{"compound": "Mn2OsSi", "space_group": "Pmmm", "system": "+2.4% biaxial strain in the (100) plane, other dimensions held", "method": "MACE-MPA-0 (machine-learned potential)", "remark": "without LO-TO splitting", "highest zone-center phonon [cm⁻¹]": 272}
{"compound": "hexagonal PbCsSb", "space_group": "P6₃mc, hexagonal", "method": "r2SCAN meta-GGA", "remark": "without LO-TO splitting", "highest zone-center phonon [cm⁻¹]": 141}
{"compound": "cubic BiNaRb₂F₆", "space_group": "Fm3̄m, cubic", "method": "r2SCAN meta-GGA", "remark": "has imaginary modes; without LO-TO splitting", "highest zone-center phonon [cm⁻¹]": 481}
{"compound": "cubic perovskite FeBaO₃", "method": "HSE06 hybrid DFT", "remark": "without LO-TO splitting", "highest zone-center phonon [cm⁻¹]": 449}
{"compound": "orthorhombic Pd₂Ta", "space_group": "Immm, orthorhombic", "system": "(100) biaxial strain, ε_∥ = -2.25%, ε_⊥ = 0", "method": "HSE06 hybrid DFT", "remark": "without LO-TO splitting", "highest zone-center phonon [cm⁻¹]": 233}
{"compound": "monoclinic ordered PtSi₀.₇₅Ge₀.₂₅", "space_group": "Pm, monoclinic", "system": "[001] axis strained uniaxially by -2%", "method": "PET-MAD-S 1.6 (machine-learned potential)", "remark": "without LO-TO splitting", "highest zone-center phonon [cm⁻¹]": 382}
{"compound": "cubic Zr₄BN₃", "space_group": "Pm3̄m, cubic", "method": "HSE06 hybrid DFT", "remark": "without LO-TO splitting", "highest zone-center phonon [cm⁻¹]": 588}
{"compound": "rhombohedral ordered Sn₀.₅GeSi₁.₅N₄", "space_group": "R3̄m, rhombohedral", "method": "r2SCAN meta-GGA", "remark": "without LO-TO splitting", "highest zone-center phonon [cm⁻¹]": 895}
{"compound": "Zr6AuP2", "space_group": "P-62m", "method": "DFT (PBEsol)", "remark": "without LO-TO splitting", "highest zone-center phonon [cm⁻¹]": 309}
{"compound": "Mn2TiO6", "space_group": "C2/m", "method": "r²SCAN+U", "remark": "without LO-TO splitting", "highest zone-center phonon [cm⁻¹]": 807}
{"compound": "tetragonal Al₃ZnRu₂", "space_group": "P4/mmm, tetragonal", "method": "DFT (PBEsol)", "remark": "without LO-TO splitting", "highest zone-center phonon [cm⁻¹]": 428}
{"compound": "orthorhombic ordered WSi₀.₅Ge₀.₅", "space_group": "Cmmm, orthorhombic", "method": "DFT (PBEsol)", "remark": "without LO-TO splitting", "highest zone-center phonon [cm⁻¹]": 391}
{"compound": "AgSc2AsSe2", "space_group": "I-4m2", "method": "DFT-LDA", "remark": "without LO-TO splitting", "highest zone-center phonon [cm⁻¹]": 279}
{"compound": "rhombohedral GaSc₂C", "space_group": "R3m, rhombohedral", "method": "PET-MAD-S 1.6 (machine-learned potential)", "remark": "without LO-TO splitting", "highest zone-center phonon [cm⁻¹]": 540}
{"compound": "wurtzite MgSe", "space_group": "P63mc", "system": "+2% biaxial strain in the (0001) plane", "method": "DFT (PBEsol)", "remark": "without LO-TO splitting", "highest zone-center phonon [cm⁻¹]": 274}
{"compound": "orthorhombic PdCoMgO₄", "space_group": "Imma, orthorhombic", "method": "r²SCAN+U", "remark": "without LO-TO splitting", "highest zone-center phonon [cm⁻¹]": 627}
{"compound": "BaNb(PO4)2", "space_group": "C2/m", "method": "r2SCAN meta-GGA", "remark": "without LO-TO splitting", "highest zone-center phonon [cm⁻¹]": 1180}
{"compound": "rhombohedral NiCoHfSi₃", "space_group": "R3m, rhombohedral", "system": "P = 4 GPa", "method": "PET-OMat-S (machine-learned potential)", "remark": "without LO-TO splitting", "highest zone-center phonon [cm⁻¹]": 351}
{"compound": "YbPdLi4", "space_group": "F-43m", "method": "DFT (PBEsol)", "remark": "without LO-TO splitting", "highest zone-center phonon [cm⁻¹]": 570}
{"compound": "tetragonal ZnIn₂GeN₄", "space_group": "I4̄, tetragonal", "method": "HSE06 hybrid DFT", "remark": "without LO-TO splitting", "highest zone-center phonon [cm⁻¹]": 713}
{"compound": "Ga3NAs2", "space_group": "P3m1", "method": "MACE-MPA-0 (machine-learned potential)", "remark": "without LO-TO splitting", "highest zone-center phonon [cm⁻¹]": 517}
{"compound": "tetragonal Ru₃Zr₂Hf", "space_group": "P4/mmm, tetragonal", "system": "uniaxial ε_[001] = -4.5%, ε_⊥ = 0", "method": "r2SCAN meta-GGA", "remark": "without LO-TO splitting", "highest zone-center phonon [cm⁻¹]": 288}
{"compound": "orthorhombic Ni₅Hf", "space_group": "Cmmm, orthorhombic", "method": "HSE06 hybrid DFT", "remark": "without LO-TO splitting", "highest zone-center phonon [cm⁻¹]": 259}
{"compound": "alpha-SnMnLi₂S₄", "method": "r2SCAN meta-GGA", "remark": "without LO-TO splitting", "highest zone-center phonon [cm⁻¹]": 400}
{"compound": "HfTiMoNi", "space_group": "F-43m", "method": "PET-OMat-S (machine-learned potential)", "remark": "without LO-TO splitting", "highest zone-center phonon [cm⁻¹]": 226}
{"compound": "tetragonal GaAuSe₂", "space_group": "I4̄2d, tetragonal", "method": "DFT (PBEsol)", "remark": "without LO-TO splitting", "highest zone-center phonon [cm⁻¹]": 233}
{"compound": "trigonal LaGeNbO₆", "space_group": "P3̄1c, trigonal", "method": "SevenNet-l3i5 (machine-learned potential)", "remark": "without LO-TO splitting", "highest zone-center phonon [cm⁻¹]": 695}
{"compound": "tetragonal ordered Sn₀.₃Si₀.₇", "space_group": "I4̄m2, tetragonal", "method": "GFN1-xTB (tight binding)", "remark": "without LO-TO splitting", "highest zone-center phonon [cm⁻¹]": 435}
{"compound": "orthorhombic SnBa₂OS₃", "space_group": "Immm, orthorhombic", "method": "AM05", "remark": "without LO-TO splitting", "highest zone-center phonon [cm⁻¹]": 480}
{"compound": "tetragonal ordered AlP₀.₂₅As₀.₂₅Sb₀.₅", "space_group": "P4̄m2, tetragonal", "method": "DFT (PBEsol)", "remark": "without LO-TO splitting", "highest zone-center phonon [cm⁻¹]": 392}
{"compound": "rhombohedral OsRbF₆", "space_group": "R3̄m, rhombohedral", "method": "DFT (PBEsol)", "remark": "without LO-TO splitting", "highest zone-center phonon [cm⁻¹]": 666}
{"compound": "orthorhombic Cu₅Pd₃", "space_group": "Cmmm, orthorhombic", "system": "[001] axis strained uniaxially by +1.6%", "method": "MEAM (force field)", "remark": "without LO-TO splitting", "highest zone-center phonon [cm⁻¹]": 205}